Simulation summary

HfO2, Cu migration by the interstitial mechanism, polar orthorhombic, charge +2, unpaired electrons: 1 by CCSD(T) embedded in RPA+ (remark: this method missed its lab check) -> migration barrier along [0 0 1] 2.03 eV